{"compound": "NiNb2O6", "space_group": "P321", "method": "r2SCAN+U", "elastic constant (C11) [GPa]": 301, "elastic constant (C12) [GPa]": 128, "elastic constant (C13) [GPa]": 153, "elastic constant (C33) [GPa]": 324, "elastic constant (C44) [GPa]": 111, "elastic constant (C14) [GPa]": 0.4}
{"compound": "SrSnOTe", "space_group": "Pnma", "system": "electrons", "method": "r2SCAN + spin-orbit coupling", "highest power factor over relaxation time (300 K) [×10¹⁰ W/(m K² s)]": 15, "highest power factor over relaxation time (600 K) [×10¹⁰ W/(m K² s)]": 44, "highest power factor over relaxation time (900 K) [×10¹⁰ W/(m K² s)]": 70}
{"compound": "BaSnTe2F", "space_group": "P4/nmm", "method": "r2SCAN+rVV10", "states at Fermi level with spin-orbit coupling [per eV per atom]": 0.45}
{"compound": "TbHg", "space_group": "Pm-3m", "method": "r2SCAN meta-GGA", "interband ε2 (3 eV)": 13, "interband ε2 (5 eV)": 6.0}
{"compound": "(001)-oriented monoclinic HfMo2O8 surface", "space_group": "C2/c", "system": "top layer O, then O and O, from the bulk band edges", "method": "HSE06 hybrid DFT", "surface ionization energy [eV]": 9.2}
{"compound": "(11-20)-oriented BaHfSi3O9 surface", "space_group": "P-6c2", "system": "top layer half a layer of Si2O4, then O, from the bulk band edges", "method": "HSE06 hybrid DFT", "surface electron affinity [eV]": 2.2}
{"compound": "Th3Sn2N2", "space_group": "C2/m", "system": "neutral missing N atom (V_N), at the N-rich extreme", "method": "r2SCAN+rVV10", "formation energy [eV]": 4.2}
{"compound": "Ra4RhCl4", "space_group": "C2/m", "method": "r2SCAN+rVV10", "formation energy [eV/atom]": -2.0}
{"compound": "1T-PdSe2", "method": "r2SCAN+D3(BJ)", "density [g/cm³]": 7.399, "mean distance to the nearest neighbour [Å]": 2.521, "lattice constant a [Å]": 3.747, "lattice constant c [Å]": 4.879, "mean distance from Se to its 3 nearest neighbours [Å]": 2.521, "observed": "PdSe2 (distorted pyrite-type orthorhombic, Pbca): density 6.77 g/cm³"}
{"compound": "K2AgCuF6", "space_group": "Fm-3m", "method": "r2SCAN+U", "largest spin moment within a sphere [μB]": 1.01}
{"compound": "(100)-oriented Pt4Ag5 surface", "space_group": "I4/mmm", "system": "8.5-Å-thick slab", "method": "r2SCAN meta-GGA", "mean distance to the nearest neighbour [Å]": 2.755, "distance between the film's outermost nuclei [Å]": 7.173, "shortest distance between two atoms [Å]": 2.659}
{"compound": "MgAuO2", "space_group": "Cmmm", "system": "mobile electrons", "method": "r2SCAN + spin-orbit coupling", "remark": "The undoped crystal's own electrons and holes change the coefficient by 10 μV/K or more up to 10²¹ per cm³ at 300 K, up to 10²¹ at 600 K and up to 10²¹ at 900 K, and the second set's often at heavier doping and lower temperature too. Those values, of which some even have their sign reversed, hang on the overlap, and on giving electrons and holes the same relaxation time. r2SCAN can close a real gap. HSE06 gives these bands a gap of 0.37 eV", "Seebeck coefficient at 300 K (doping 1e+18 per cm³) [μV/K]": -27, "Seebeck coefficient at 300 K (doping 1e+19 per cm³) [μV/K]": -28, "Seebeck coefficient at 300 K (doping 1e+20 per cm³) [μV/K]": -37, "Seebeck coefficient at 300 K (doping 1e+21 per cm³) [μV/K]": -61}
{"compound": "MnAl", "space_group": "Pm-3m", "system": "parallel (FM) spin order", "method": "DFT (PBEsol)", "lattice constant a [Å]": 2.914, "density [g/cm³]": 5.495, "mean distance to the nearest neighbour [Å]": 2.524, "observed": "MnAl (CsCl type, Pm-3m): a = 2.98 Å; MnAl (τ (L1_0), P4/mmm): density 5.2 g/cm³"}
{"compound": "Fm-3m K2SiF6(111) on C2/c Nb2O5(100)", "method": "r2SCAN+rVV10 with HSE06 band edges", "valence offset (film less substrate) [eV]": -1.64, "conduction offset (film less substrate) [eV]": 4.45}
{"compound": "MnCo3", "space_group": "Immm", "method": "r2SCAN meta-GGA", "colour CIELAB (L*)": 80, "colour CIELAB (a*)": -3, "colour CIELAB (b*)": 2, "colour CIELAB (C*)": 3}
{"compound": "Na2MoF6", "space_group": "P-31m", "method": "DFT (PBEsol)", "volume [Å³/atom]": 14}
{"compound": "Mg2Rh4AlSi", "space_group": "P4/mmm", "method": "r2SCAN meta-GGA", "remark": "metallic, and in good metals electrons carry most of the heat", "electronic thermal conductivity by Wiedemann Franz at 300 K [W/(m K)]": 220, "bulk over shear modulus": 1.82, "longitudinal sound speed [km/s]": 6.38, "transverse sound speed [km/s]": 3.59, "mean sound speed [km/s]": 4.00, "Debye temperature [K]": 500, "minimum lattice thermal conductivity [W/(m K)]": 1.3}
{"compound": "Na3GdF7", "space_group": "P1", "method": "r2SCAN shifted to the HSE06 gap", "calculated onset above band gap [eV]": 0.00, "direct absorption at 589 nm [per μm]": 0.00}
{"compound": "Hf5C4O", "space_group": "C2/m", "method": "r2SCAN meta-GGA", "states at the Fermi level [per eV per atom]": 0.22}
{"compound": "Sr2CaWO6", "space_group": "P21/c", "system": "electrons", "method": "r2SCAN + spin-orbit coupling", "highest power factor over relaxation time (with a coefficient of at least 100 microvolt per K, 300 K) [×10¹⁰ W/(m K² s)]": 14}
{"compound": "Sb3AlN3P", "space_group": "P3m1", "method": "DFT (PBEsol)", "volume [Å³/atom]": 19}
{"compound": "InSbS", "space_group": "C2/m", "system": "Br on the S site (Br_S)", "method": "r2SCAN+rVV10 with HSE06 band edges", "remark": "further charges may be stable", "zero phonon line (hole capture at charge -1) [eV]": 1.04, "relaxation energy (hole capture at charge -1) [eV]": 0.31, "mean phonon energy (hole capture at charge -1) [meV]": 17, "classical barrier to nonradiative capture (hole capture at charge -1) [eV]": 0.43, "emission peak if radiative (hole capture at charge -1) [eV]": 0.73, "emission width at 300 K (hole capture at charge -1) [eV]": 0.30}
{"compound": "Zr2Sn2PtS10", "space_group": "P-3m1", "system": "at p = 0.5 GPa", "method": "rVV10", "remark": "without LO-TO splitting", "highest zone-center phonon [cm-1]": 342}
{"compound": "AuGeS", "space_group": "Amm2", "method": "r2SCAN meta-GGA", "resistivity times mean free path along worst axis [×10⁻¹⁶ Ω m²]": 32.3}